Computed values

At the HSE06 level, monoclinic CsIr(SO4)2 in C2/m, monoclinic shows a computed electronic band gap Eg with SOC included of 3.71 eV and a decomposition energy ΔEd (compound minus competing phases) of -28 meV/atom.